BaPb2SnBr8 [No. 10] | r2SCAN+rVV10 | energy separation ΔE to the next valence band: 0.91 eV
Cd2Mg4S5O [No. 8] | r2SCAN | average electron effective mass: 0.25 m0
SrRu2P2 [I4/mmm] | r2SCAN | N(E_F): 0.31 per eV per atom
rock-salt AlN, beryllium-for-aluminum substitution (Be_{Al}), under the most favorable growth conditions for the defect | r2SCAN with HSE06 band edges (remark: further charges may be stable) | defect formation energy with E_F halfway between the VBM and CBM: 0.34 eV
Mn2Ga2Ge [No. 12], (100) surface plane, half a layer of Ge termination above MnGa | r2SCAN | γ_surf: 1.1 J m⁻²
Fe6CN2 [No. 12] | r2SCAN | average volume per atom: 10 Å^3/atom
RbMgSb [P4/nmm], at 1 GPa | r2SCAN | softest optical mode frequency at q = 0 (negative if unstable): 65.75 cm^-1 | ⟨ε_∞⟩: 6.518 | direction-averaged n(0): 2.553
Cs2(NO3)(N3) [No. 160] | r2SCAN+rVV10 | magnetic moment per atom: 0.0 μB/atom
CaAuInAl [No. 36] | r2SCAN | number of electrons in occupied 5d states per Au atom: 9.6 | centre of gravity of the occupied Au 5d states with respect to the Fermi energy: -5.40 eV | number of electrons in occupied 5s states per In atom: 1.3 | centre of gravity of the occupied In 5s states with respect to the Fermi energy: -5.83 eV | number of electrons in occupied 5p states per In atom: 2.6 | centre of gravity of the occupied In 5p states with respect to the Fermi energy: -2.88 eV
huntite-type YGa3(BO3)4, electrons in the conduction band | HSE06 + SOC | peak τ-scaled power factor σS²/τ at 300 K: 7.4 ×10¹⁰ W/(m K² s) | peak τ-scaled power factor σS²/τ at 600 K: 19 ×10¹⁰ W/(m K² s) | peak τ-scaled power factor σS²/τ at 900 K: 26 ×10¹⁰ W/(m K² s)
Y6Ge2SbSe3 [No. 12] | r2SCAN+rVV10 | N(E_F): 0.18 per eV per atom
SrMgAgGe2 [I-4m2] | r2SCAN | NN Ge–Ge separation: 2.49 Å | NN Ag–Ge separation: 2.72 Å | NN Mg–Ge separation: 2.72 Å | NN Sr–Ge separation: 3.36 Å